{"formula": "Fe2 Si1 Zn1", "sg": "P4/mmm, #123", "xc": "WC", "N(E) within ~0.2 eV of EF [states/eV per atom]": 0.894, "average Fermi velocity [10⁵ m/s]": 2.831, "spin polarisation near the Fermi level [%]": -65.88, "maximum spin magnetic moment on a single atom [Bohr magnetons]": 0.696}
{"formula": "Fe2 Ni3 Pt2", "sg": "Cmmm, #65", "case": "uniaxial strain ∥ [100]: -0.5%", "xc": "BEEF-vdW", "N(E) within ~0.2 eV of EF [states/eV per atom]": 1.086, "spin polarisation near the Fermi level [%]": -56.35, "maximum spin magnetic moment on a single atom [Bohr magnetons]": 2.655}
{"formula": "BaCaMg2In2", "sg": "P-3m1", "xc": "optB86b-vdW", "N(E) within ~0.2 eV of EF [states/eV per atom]": 0.609}
{"formula": "Co1 Nb1 Pd1", "sg": "Imm2, #44", "xc": "WC", "N(E) within ~0.2 eV of EF [states/eV per atom]": 0.724, "average Fermi velocity [10⁵ m/s]": 2.934}
{"formula": "Br6 Cr1 Cs2", "sg": "Fm-3m, #225", "xc": "DFT (PBEsol)", "N(E) within ~0.2 eV of EF [states/eV per atom]": 1.174, "spin polarisation near the Fermi level [%]": 67.59, "maximum spin magnetic moment on a single atom [Bohr magnetons]": 2.195}
{"formula": "Co2 Mn1 Sn3", "sg": "Cmmm, #65", "case": "under biaxial strain of +2% in the (100) plane, other dimensions fixed", "xc": "hybrid DFT (HSE06)", "remark": "doubtful: it relaxed to a cell whose proportions differ from the given one's by over 8%", "N(E) within ~0.2 eV of EF [states/eV per atom]": 0.272, "spin polarisation near the Fermi level [%]": 28.38, "maximum spin magnetic moment on a single atom [Bohr magnetons]": 4.087, "energy relative to the unstrained structure [meV per atom]": 7.422, "direction-averaged in-plane stress σip (positive for tension) [GPa]": 2.919}